Calculated properties

compound  space group  method  result
ZnAg5Mg2  Pbam  r2SCAN  mean Bader charge (Mg) 1.57 e; mean Bader charge (Ag) -0.63 e; mean Bader charge (Zn) -0.02 e
Mo3WNbTa  P21/m  r2SCAN  mean Bader charge (Ta) 0.44 e; mean Bader charge (Nb) 0.40 e; mean Bader charge (W) -0.27 e; mean Bader charge (Mo) -0.19 e